{"compound": "Tl₂PdCl₄", "space_group": "P4/mmm, no. 123", "method": "r2SCAN and r2SCAN+rVV10", "εs": 10.0}
{"compound": "AgZn(SeO₄)₂", "space_group": "C2/m, no. 12", "method": "r2SCAN, with HSE06's ε∞", "εs": 9.0}
{"compound": "NaGdTi₂O₆", "space_group": "Pmc2₁, no. 26", "method": "r2SCAN+U, with HSE06's ε∞", "εs": 56.7}
{"compound": "La2NiSnO6", "space_group": "P21/c", "method": "r2SCAN+U and HSE06", "εs": 20.3}